First-principles data

[HSE06] cubic Laves phase YNi2: cell volume V = 362.5 Å³, number of atoms in the cell = 24
[r²SCAN] triclinic Y5TaWO12 [P-1]: cell volume V = 503.5 Å³, number of atoms in the cell = 38
[r²SCAN] cubic Fr3Bi [Fm-3m]: cell volume V (16 atoms) = 883.4 Å³
[r²SCAN] trigonal Ba3ScCa2O9 [P-3m1]: cell volume V = 244.8 Å³, number of atoms in the cell = 15
[MACE-MPA-0+D3(BJ) (machine-learned potential)] BiAlSb2 [P-4m2]: cell volume V = 138.5 Å³, number of atoms in the cell = 4
[PBEsol] trigonal SrTaAsO6 [P312]: cell volume V = 121.8 Å³, number of formula units Z = 1
[SevenNet-0 (machine-learned potential)] SnGe2Si5 [I-42m]: cell volume V = 361.5 Å³, number of formula units Z = 2
[optB88-vdW] rhombohedral Cs4TlNbBr12 [R-3m]: cell volume V (hexagonal axes) = 1934 Å³, number of atoms in the cell = 54
[PET-MAD-S 1.6 (machine-learned potential)] monoclinic TaNb2W8 [C2/m]: cell volume V (Z = 2) = 362.4 Å³
[r²SCAN] tetragonal Co5B2P [I4/mcm]: cell volume V = 292.2 Å³, number of atoms in the cell = 32
[PBEsol] orthorhombic SrLa2Cu4Ag2 [Amm2]: cell volume V (Z = 2) = 388.1 Å³
[r2SCAN+rVV10] hexagonal Ho3AsSeS [P63mc]: cell volume V (12 atoms) = 269.4 Å³, volume per atom = 22.45 Å³
[HSE06+D3] triclinic NaRe8Te8Se8Cl31 [P1]: cell volume V = 1468 Å³, number of atoms in the cell = 56
[SevenNet-0 (machine-learned potential)] tetragonal BaPbHf2O6 [P4/mmm]: cell volume V (Z = 1) = 146.0 Å³
[PET-OMat-S+D3(BJ) (machine-learned potential)] rutile titanium(IV) oxide [P42/mnm]: cell volume V (6 atoms) = 63.04 Å³, volume per atom = 10.51 Å³
[PBE] hexagonal Hg2Bi [P6/mmm]: cell volume V (3 atoms) = 84.07 Å³
[GFN1-xTB (tight binding)] orthorhombic InAl5NAs5 [Pmm2]: cell volume V (12 atoms) = 241.8 Å³
[HSE06] MgCd8 [I4/mmm]: cell volume V (18 atoms) = 397.4 Å³, volume per atom = 22.08 Å³
[N12] tetragonal VGeAs [I4mm]: cell volume V = 84.12 Å³, number of atoms in the cell = 6
[PBE] tetragonal MgLi2In [I4/mmm]: cell volume V = 151.4 Å³, number of atoms in the cell = 8, volume per atom = 18.93 Å³
[r²SCAN] Cs2LiAlH6 [P-3m1]: cell volume V (Z = 1) = 162.4 Å³, volume per atom = 16.24 Å³
[PBEsol] Cs2KH6N3 [Cm]: cell volume V (Z = 2) = 397.6 Å³
[r2SCAN+rVV10] orthorhombic Ba2AlBiSb [Pmmn]: cell volume V = 379.1 Å³, number of atoms in the cell = 10, volume per atom = 37.91 Å³
[LDA] orthorhombic Ga3P2As [Imm2]: cell volume V = 249.4 Å³, number of atoms in the cell = 12
[PET-OMAD-S (machine-learned potential)] Sn3Ge3STe5 [Cm]: cell volume V (24 atoms) = 659.4 Å³
[r²SCAN] Heusler Co2TiSn [Fm-3m]: cell volume V = 222.2 Å³, number of atoms in the cell = 16, volume per atom = 13.89 Å³
[HSEsol] monoclinic Pb2Mn2S3Te [Pm]: cell volume V = 215.3 Å³, number of formula units Z = 1
[r2SCAN+rVV10] triclinic WTe4O5F20 [P-1]: cell volume V = 895.2 Å³, number of atoms in the cell = 60
[PET-MAD-S 1.6 (machine-learned potential)] orthorhombic ZrRuSi [Ima2]: cell volume V = 568.6 Å³, number of formula units Z = 12
[SevenNet-l3i5 (machine-learned potential)] tetragonal Ca2Ir4LiSi3 [P-4m2]: cell volume V = 170.0 Å³, number of atoms in the cell = 10, volume per atom = 17.00 Å³
[PET-OMAD-S (machine-learned potential)] W2PtPd3 [Pmm2]: cell volume V (Z = 1) = 88.14 Å³
[r²SCAN] Mg2PtAuGa [C2/c]: cell volume V = 362.2 Å³, number of atoms in the cell = 20, volume per atom = 18.11 Å³